* In3ZnZr2 (space group No. 65): r2SCAN absorption of a small sphere in water (400 to 700 nm) 12 μm²/μm³, absorption of a small sphere in water (700 to 1350 nm) 5.5 μm²/μm³
* GaLaZn2 (space group No. 194): r2SCAN absorption of a small sphere in water (400 to 700 nm) 14 μm²/μm³, absorption of a small sphere in water (700 to 1350 nm) 3.1 μm²/μm³
* In2Pd2Ti (space group No. 59): r2SCAN absorption of a small sphere in water (400 to 700 nm) 14 μm²/μm³, absorption of a small sphere in water (700 to 1350 nm) 4.9 μm²/μm³
* NO2Ti6 (space group No. 58): r2SCAN absorption of a small sphere in water (400 to 700 nm) 13 μm²/μm³, absorption of a small sphere in water (700 to 1350 nm) 4.7 μm²/μm³
* Ti3TcZn2 (space group P4/mmm): r2SCAN absorption of a small sphere in water (400 to 700 nm) 10 μm²/μm³, absorption of a small sphere in water (700 to 1350 nm) 4.4 μm²/μm³
* GaMg2Si (space group No. 38): r2SCAN absorption of a small sphere in water (400 to 700 nm) 5.4 μm²/μm³, absorption of a small sphere in water (700 to 1350 nm) 6.5 μm²/μm³
* BiLaSr (space group No. 129): r2SCAN+rVV10 absorption of a small sphere in water (400 to 700 nm) 11 μm²/μm³, absorption of a small sphere in water (700 to 1350 nm) 6.8 μm²/μm³
* NiAuIn2 (space group P-3m1): r2SCAN absorption of a small sphere in water (400 to 700 nm) 16 μm²/μm³, absorption of a small sphere in water (700 to 1350 nm) 4.3 μm²/μm³